Ba2Ca2P2O (I4/mmm) by r²SCAN + SOC (remark: The undoped crystal's own electrons and holes change the coefficient by 10 μV/K or more up to 10¹⁸ per cm³ at 900 K, and the second set's often at heavier doping and lower temperature too. Those values hang on the gap, and on giving electrons and holes the same relaxation time. r2SCAN usually makes a gap too narrow. HSE06 gives these bands a gap of 1.09 eV) -> intrinsic Saa(600 K) -146 μV/K, intrinsic Saa(900 K) -147 μV/K, c-axis Seebeck coefficient αc (undoped, T = 600 K) -136 μV/K
ZnAl2SnO6 (P21) by r²SCAN+rVV10 -> mass density 5.42 g cm⁻³, decomposition energy (negative if stable) 117 meV/atom, energy of cohesion 5.51 eV per atom
NaLaMgWO6 (C2/m), conduction-band electrons by HSE06 + SOC -> maximum power factor divided by relaxation time at 300 K 6.7 ×10¹⁰ W/(m K² s), maximum power factor divided by relaxation time at 600 K 13 ×10¹⁰ W/(m K² s), maximum power factor divided by relaxation time at 900 K 17 ×10¹⁰ W/(m K² s)
Rb3CeTb2S6 (C2/m) by r²SCAN+rVV10 shifted to the HSE06 gap -> refractive index at 589 nm normal to the ab plane 1.99, real part of the refractive index for E ∥ a at 589 nm 2.08, index of refraction along b at a wavelength of 589 nm 2.08
anti-Ruddlesden–Popper Ba4As2O (I4/mmm) by r²SCAN+rVV10 shifted to the HSE06 gap -> calculated excess of the optical onset over the energy gap 0.03 eV, direct optical absorption onset E_onset at 10 μm⁻¹ 2.37 eV, 589 nm absorption coefficient due to k-conserving transitions 7.7 per μm, ideal solar cell efficiency for a 0.5 μm thick absorber with direct absorption only 31.4 %
BaMgSnS4 (Fdd2) by r²SCAN+rVV10 -> b-axis hole effective mass 0.83 mₑ, hole effective mass along the c axis 3.1 mₑ, hole effective mass along a 4.1 mₑ
Sr2LaIrO6 (C2/m) by r²SCAN -> EFG Vzz (Sr) -2.91 ×10²¹ V/m², EFG asymmetry (Sr) 0.41, magnitude of the Sr quadrupole coupling constant 21.4 MHz, highest Sr NQR frequency 3.52 MHz, EFG Vzz (La) -8.86 ×10²¹ V/m², EFG asymmetry (La) 0.59
Y3SbAs2 (P-3m1) by r²SCAN+rVV10 -> formation energy -1.7 eV per atom
NiRh2F12 (P-1) by r²SCAN+U+rVV10 -> ⟨q_Bader⟩(Ni) 1.57 e, ⟨q_Bader⟩(Rh) 2.27 e, ⟨q_Bader⟩(F) -0.51 e
Ta–Si–Y–O–N glass (14.2 at.% Ta, 12.4 at.% Si, 8.9 at.% Y, 45.8 at.% O and 18.7 at.% N) by r²SCAN (remark: a learned potential made the glass) -> formation energy per atom (ΔEf) -2.545 eV per atom
LaMnSbO6 (P312), (11-20) surface, 5.1 Å film by r²SCAN -> surface IP 6.6 eV
YGaAl3N5 (Imm2) by HSE -> calculated electronic band gap 3.2 eV